{"compound": "MoPt2Se4Te2", "space_group": "#164", "method": "r²SCAN+rVV10", "unit cell volume [Å³]": 204.2, "number of formula units Z": 1}
{"compound": "MnO2", "space_group": "Fd-3m", "method": "r²SCAN", "remark": "not the ground state", "cell volume (Z = 16) [Å³]": 518.3}
{"compound": "MoPoO4(SeO3)", "space_group": "#156", "method": "r²SCAN+D4", "unit cell volume (10 atoms) [Å³]": 148.4, "volume per atom [Å³]": 14.84}
{"compound": "ScB3N4", "space_group": "#12", "method": "LDA", "unit-cell volume [Å³]": 268.4, "number of formula units Z": 4}
{"compound": "C15 TiCo2", "space_group": "#227", "method": "PET-OMat-S (machine-learned potential)", "unit cell volume (Z = 8) [Å³]": 293.7, "volume per atom [Å³]": 12.24}
{"compound": "SiSn", "space_group": "Iba2", "method": "r²SCAN", "unit-cell volume [Å³]": 394.4, "number of formula units Z": 8}
{"compound": "Ba2ZnPAs", "space_group": "#11", "method": "PBEsol", "volume of the conventional unit cell [Å³]": 302.9, "number of atoms in the cell": 10}
{"compound": "GeSi5", "space_group": "P21/m", "method": "r²SCAN", "conventional cell volume [Å³]": 246.4, "number of atoms in the cell": 12}
{"compound": "Ca2PN3", "space_group": "#64", "method": "r²SCAN", "unit cell volume [Å³]": 601.4, "number of atoms in the cell": 48}
{"compound": "In4AlPSb4", "space_group": "P4mm", "method": "PBEsol", "unit cell volume [Å³]": 258.1, "number of atoms in the cell": 10}
{"compound": "TiAgZn2", "space_group": "P4/mmm", "method": "PBEsol", "unit cell volume (Z = 1) [Å³]": 61.09}
{"compound": "Ca2Bi3", "space_group": "#71", "method": "r²SCAN+rVV10", "volume of the conventional unit cell [Å³]": 318.2, "number of formula units Z": 2}
{"compound": "technetium mononitride", "space_group": "#194", "method": "PET-MAD-S 1.6 (machine-learned potential)", "volume of the conventional unit cell [Å³]": 38.54, "number of formula units Z": 2}
{"compound": "vacancy-ordered double perovskite Rb2SnCl6", "space_group": "Fm-3m", "method": "PBEsol", "cell volume V (Z = 4) [Å³]": 1031, "volume per atom [Å³]": 28.65}
{"compound": "Nb3CP2", "space_group": "R32", "method": "BLYP", "unit-cell volume (hexagonal axes) [Å³]": 279.2, "number of formula units Z": 3, "volume per atom [Å³]": 15.51}
{"compound": "Ge2PbSiN4", "space_group": "#82", "method": "PET-OMAD-S (machine-learned potential)", "unit-cell volume [Å³]": 213.4, "number of formula units Z": 2, "volume per atom [Å³]": 13.34}